First-principles data

crystal & space group & case & method & remark & result \\
\hline
β-W(100) on SnTe(100) & - & - & r²SCAN+rVV10 & - & shortest distance across 2.73 Å; interface dipole 0.858 eV \\
VRh$_{8}$ & I4/mmm, tetragonal & - & r2SCAN & - & volume 13.6 Å³/atom \\
Er2Cu2O5 & Pna21 & (100) surface, ending in half a plane of O over Cu, Er, half a plane of O, O, 2 O, Er, Cu, Cu, Er, 2 O, O, 2 O, Er, Cu, Cu, Er, 2 O, O, 2 O, Er, Cu, Cu, Er, 2 O and O, from the bulk band edges & HSE06 & 4f levels left out & surface ionization energy 6.71 eV \\
MgCd$_{4}$Te$_{5}$ & R3m, rhombohedral & - & r²SCAN shifted to the HSE06 gap + spin-orbit coupling & - & refractive index at long wavelengths 2.59; electronic permittivity 6.73; refractive index at 589 nm 2.87; birefringence at long wavelengths 0.009; birefringence at 589 nm 0.038; onset of direct absorption at 1 per μm 1.64 eV \\